First-principles data

orthorhombic Sn3InMg2 [Cmmm, orthorhombic] | r2SCAN | colour parameter L*: 91 | a* value: 3 | CIE 1976 b* coordinate: 1 | CIELAB chroma: 3
monoclinic SnTeSe4 [C2/m, monoclinic] | r²SCAN+rVV10 | Sn-site Vzz: 0.40 ×10²¹ V/m² | tin electric field gradient (EFG) asymmetry parameter: 0.74 | Te-site Vzz: 2.55 ×10²¹ V/m² | tellurium electric field gradient (EFG) asymmetry parameter: 0.75
triclinic Li2Cs2SiTe4 [P-1, triclinic] | r²SCAN+rVV10 | number of 5p electrons per cesium atom in filled states: 6.0 | centre of gravity of the occupied Cs 5p states with respect to the top of the valence band: -8.38 eV | number of 3p electrons per silicon atom in filled states: 2.5 | number of 5s electrons per tellurium atom in filled states: 1.8 | centre of gravity of the occupied Te 5s states with respect to the top of the valence band: -10.17 eV | number of 5p electrons per tellurium atom in filled states: 4.8
monoclinic NiMgGe2O6 [C2/c, monoclinic], temperature: 600 K | r²SCAN+U | cubic-to-harmonic force ratio in percent at classical thermal displacements: 22 | 100 × τ_4ph⁻¹/τ_total⁻¹ for heat-carrying modes: 10 | coherences' conductivity κC as a percentage of total lattice thermal conductivity: 18
L12 PtNi3 [Pm-3m], +2% biaxial strain in the (111) plane | r2SCAN | magnetization M: 0.72 Bohr magnetons per atom [measured: unstrained PtNi3 (Cu3Au type, Pm-3m): saturation moment per atom = 0.415 μB (0 K, ordered state)]
RhPdInSn [F-43m] | r2SCAN (remark: metallic, and in good metals electrons carry most of the heat) | Pugh ratio (K/G): 4.83 | P-wave velocity VP: 4.17 km s⁻¹ | shear wave velocity: 1.68 km s⁻¹ | mean sound speed: 1.90 km s⁻¹ | T_Debye: 219 K | minimum phonon thermal conductivity: 0.63 W/m-K
orthorhombic Na2TbWO8P [Ibca, orthorhombic] | r2SCAN | density ρ: 4.82 g/cm3
tetragonal Sr2BaSbN [P4/mmm, tetragonal] | HSE06 | calculated band gap Eg: 0.40 eV
cubic Hf3MgN4 [Pm-3m, cubic] | HSE06 | calculated band gap Eg: 0.00 eV
amorphous silicon aluminum zirconium oxynitride (Si0.59Al0.3Zr0.11O1.044N0.538) | r²SCAN+rVV10 (remark: a learned potential made the glass; this method failed its lab check; its conductivities tend to be low) | κAF at 600 K: 1.31 W/m-K
tetragonal Ru3MgSi2 [P4/mmm, tetragonal] | r2SCAN | colour parameter L*: 67 | a* value: -2 | CIE 1976 b* coordinate: -6 | CIELAB chroma: 7
orthorhombic Ca2GeO4 [Fddd, orthorhombic] | HSE06 | calculated band gap Eg: 5.40 eV
rhombohedral InCdSbS [R3m, rhombohedral] | r²SCAN+rVV10 | density of states at the Fermi level with spin-orbit coupling: 0.00 per eV per atom
cubic Cu7Pd [Fm-3m, cubic] | r2SCAN | reflectance at 450 nm: 60 % | reflectance at 550 nm: 67 % | reflectance at 633 nm: 71 % | reflectance at 650 nm: 71 %
monoclinic Ga2CoBr6Cl2 [C2/m, monoclinic] | r²SCAN+U+rVV10 | antiferromagnetic ordering temperature: 1.4 K | mean-field ordering temperature: 2.0 K | Curie-Weiss temperature θCW: -1.9 K | bandwidth of the spin-wave dispersion: 0.35 meV | maximum spin wave speed c_max: 0.26 km s⁻¹ | slowest spin-wave velocity vsw: 0.17 km s⁻¹
rhombohedral Al2Ti6C5 [R-3m, rhombohedral] | r2SCAN | atomic volume: 11.9 A^3/atom